First-principles data

Cs$_3$InO$_3$ (P2$_1$/c, #14) was studied in r2SCAN+rVV10, where its average self-force constant of Cs equals 45 N/m, its average self-force constant of In equals 284 N/m and its average self-force constant of O equals 114 N/m.

Hole transport in Sr$_3$Mg$_2$Cu$_2$Sb$_4$ (P$\bar{3}$m1, #164) was studied in HSE06+SOC, where its Seebeck coefficient S at T = 600 K and doping concentration 1e+18 cm⁻³ equals 392 μV/K, its Seebeck coefficient S at T = 600 K and doping concentration 1e+19 cm⁻³ equals 208 μV/K and its Seebeck coefficient S at T = 600 K and doping concentration 1e+20 cm⁻³ equals 74 μV/K.

Within SevenNet-l3i5+D3(BJ) (machine-learned potential), La4SOSe4 (Amm2) (remark: doubtful: the cell and its end members may not have kept one structure) is found to have a mixing energy relative to La$_2$SSe$_2$ and La$_2$OSe$_2$ in the Cmcm structure of -19.12 meV atom⁻¹.

Within r2SCAN+rVV10, aluminum (100) deposited on antimony selenide (100) (remark: this method failed a lab check: work of separation) is found to have a separation work of 0.792 J/m².

A vanadium substitutional on Sn in MgBeSn$_2$As$_4$ (I$\bar{4}$, #82) (2d site at (0, 0.5, 0.75)) was studied in r2SCAN+rVV10 with HSE06 band edges, where its PL FWHM (300 K, electron capture, initial charge 0) equals 0.22 eV.

CeTh$_2$N$_4$ (Pbam, #55) was studied in r2SCAN shifted to the HSE06 gap, where its RI (long-wavelength limit) equals 2.86, its high-frequency dielectric constant ε$_∞$ equals 8.17, its n(589 nm) equals 3.13, its Δn(λ → ∞) equals 0.086, its birefringence value (Δn) at λ = 589 nm equals 0.121 and its lowest photon energy with direct absorption coefficient α$_{dir}$ ≥ 1 μm⁻¹ equals 2.54 eV.

Within r2SCAN+U, Ra$_3$MnNb$_2$O$_9$ (P$\bar{3}$m1, #164) is found to have a calculated energy gap of 2.43 eV.

Sr$_2$Cu$_4$AgGe$_3$ (P$\bar{4}$m2, #115) was studied in DFT-r2SCAN, where its V$_{zz}$(Sr) equals 1.23 ×10²¹ V/m², its (V$_{xx}$ − V$_{yy}$)/V$_{zz}$ at the Sr site equals 0.98, its magnitude of the Sr quadrupole coupling constant equals 9.05 MHz, its highest-frequency Sr NQR line equals 1.38 MHz, its V$_{zz}$(Ag) equals 9.52 ×10²¹ V/m² and its (V$_{xx}$ − V$_{yy}$)/V$_{zz}$ at the Ag site equals 0.00.

Within DFT-r2SCAN, the (001) CuZn$_2$AlSe$_4$ surface (I$\bar{4}$2m, #121) is found to have a surface energy σ of 0.57 J/m².

MoRuP$_2$ (P6$_3$/mmc, #194) was studied in DFT-r2SCAN, where its interband ε$_2$ averaged over 800–2500 nm equals 33.

Within DFT-r2SCAN, langasite-type Ba$_3$Ga$_3$TaSi$_2$O$_{14}$ is found to have a valence-band separation E$_{v1}$ − E$_{v2}$ of 0.04 eV.

Rh$_2$Pt$_3$ (I4/mmm, #139) was studied in DFT-r2SCAN, where its magnetic moment per atom equals 0.00 μ_B/atom.

Within r2SCAN+U, Cr$_2$RhPuO$_8$ (Cmmm, #65) is found to have an on-site magnetic moment m_Cr of 2.26 μB, an on-site magnetic moment m_Rh of -0.31 μB and an on-site magnetic moment m_Pu of 2.46 μB.

C8H8CuN2O6 (P21/c) was studied in r2SCAN+rVV10, where its 2p-projected electron count per C site in the occupied bands equals 2.3, its mean energy of the filled carbon 2p states measured from the valence band edge equals -5.61 eV, its 2p-projected electron count per O site in the occupied bands equals 4.7 and its mean energy of the filled oxygen 2p states measured from the valence band edge equals -4.15 eV.

Within r2SCAN+rVV10, Ag$_2$InPaI$_8$ (P$\bar{1}$, #2) is found to have an average volume per atom of 40.1 Å³/atom.

the (100) MgZn$_2$S$_3$ surface (I$\bar{4}$m2, #119) (5.8 Å thin film) was studied in AM05, where its surface electron affinity (EA) equals 3.25 eV.

CaHfAs2 (R-3m) was studied in DFT-r2SCAN, where its DOS at E$_F$ with SOC equals 0.11 per eV per atom.

Within DFT-r2SCAN, Mn$_2$Se$_3$ (C2/m, #12) is found to have an elastic stiffness constant C$_{11}$ of 87.7 GPa, an elastic stiffness constant C$_{12}$ of 24.0 GPa, an elastic stiffness constant C$_{13}$ of 23.5 GPa, an elastic stiffness constant C$_{22}$ of 97.2 GPa, an elastic stiffness constant C$_{23}$ of 26.4 GPa and an elastic stiffness constant C$_{33}$ of 68.4 GPa.

Within DFT-r2SCAN, NdV$_2$O$_6$(IO$_3$) (Pbcm, #57) is found to have an electron mass parallel to the c-axis of 1.8 mₑ and a m$_e$*[100] of 39 mₑ.

HfPt$_2$S$_4$Se$_2$ (P$\bar{3}$m1, #164) was studied in optB86b-vdW, where its min. optical phonon freq. at Γ (imag. as negative) equals 24.20 cm-1.

Within DFT-HSE06, the (10$\bar{1}$0) Y$_3$MnAl$_3$Si$_2$ surface (P$\bar{6}$2m, #189) (11.8 Å thin film) (remark: not the ground state; doubtful) is found to have a vacuum work function of 2.89 eV.

C$_2$H$_4$K$_2$N$_2$O$_5$ (P2$_1$/c, #14) was studied in DFT-HSE06, where its calculated energy gap equals 4.50 eV.

Zn on In's site in InF3 (R-3c) (in the growth that favours it most) was studied in r2SCAN with HSE06 band edges (remark: further charges may be stable), where its formation energy (E$_F$ = E$_g$/2) equals 0.65 eV.

Within DFT-r2SCAN, Re3Os13 (Amm2) is found to have an average volume per atom of 14.2 Å³/atom.